ScRuZn (space group Imma) by r²SCAN → width of hyperbolic range 0.00 eV, mean interband ε2 from 800 to 2500 nm 38
ZrRh4Al5 (space group #123) by r²SCAN → width of hyperbolic range 0.00 eV, mean interband ε2 from 800 to 2500 nm 37